DFT results

According to DFT-r2SCAN, Y$_{2}$VMnC$_{3}$ (space group C2/m) has an E(lowest non-FM order) − E(FM) of -112 meV per magnetic atom.